DFT results

| crystal | space group | method | remark | result |
|---|---|---|---|---|
| ZrTiSi | I4/mmm | PBEsol | - | unit cell volume 204.8 Å³; number of atoms in the cell 12 |
| NiTeO3 | R-3 | r²SCAN+U | - | unit cell volume (hexagonal axes) 455.4 Å³; number of formula units Z 6 |
| LaSc2In3Te6 | Cm | PBEsol | - | unit cell volume 753.6 Å³; number of formula units Z 2 |
| 6R-PbI2 | - | PBE | - | unit cell volume (hexagonal axes, 9 atoms) 447.4 Å³ |
| EuGa2Se4 | Fddd | PBEsol | - | unit cell volume 5649 Å³; number of formula units Z 32 |
| NaLiZn3Ge3P4S4 | P-4 | HSE06 | - | unit cell volume 336.3 Å³; number of formula units Z 1 |
| Cd3HgS4 | P3m1 | PET-OMAD-S (machine-learned potential) | - | unit cell volume 199.1 Å³; number of formula units Z 1 |
| ZnBa2Ca2Pd3O8 | P4/mmm | MACE-MPA-0 (machine-learned potential) | - | unit cell volume 255.0 Å³; number of formula units Z 1 |
| Cd2Mn3O8 | C2/m | r²SCAN | not the ground state | unit cell volume (Z = 2) 291.5 Å³ |
| ScAlAs2 | P4/mmm | PBEsol | - | unit cell volume 77.22 Å³; number of formula units Z 1 |
| NiPt12Ga3 | P4/mmm | r²SCAN | - | unit cell volume (16 atoms) 236.6 Å³ |
| TaNbN2 | P-6m2 | PBEsol | - | unit cell volume 42.58 Å³; number of formula units Z 1; volume per atom 10.65 Å³ |
| B6As5Sb | Pm | r²SCAN | - | unit cell volume (12 atoms) 173.1 Å³; volume per atom 14.43 Å³ |
| Ag3VTe4 | P-43m | PET-MAD-S 1.6 (machine-learned potential) | - | unit cell volume 271.3 Å³; number of atoms in the cell 8; volume per atom 33.91 Å³ |
| Mn2FeS4 | Imma | r²SCAN | - | unit cell volume 519.7 Å³; number of atoms in the cell 28 |
| BaCuAgO2 | C2/c | PBEsol | - | unit cell volume 339.5 Å³; number of formula units Z 4 |